DFT results

Task: estimate the r2SCAN meta-GGA result for TaVC₂ (R3̄m).
Answer: net magnetic moment 0.00 μB per formula unit

Q: What does r2SCAN+rVV10 give for Sc₂Mg₂Ru (I4/mmm)?
A: The net moment is 0.00 μB/formula unit.

Q: What does HSE06 hybrid DFT give for Mg2CdFeO4 (P4/mmm) (remark: another spin order may be lower)?
A: The total spin moment is 4.00 μB/formula unit.

Q: What does r2SCAN+rVV10 give for CsRb₃F₄ (Pm3̄m)?
A: The total spin moment is 0.00 μB per formula unit.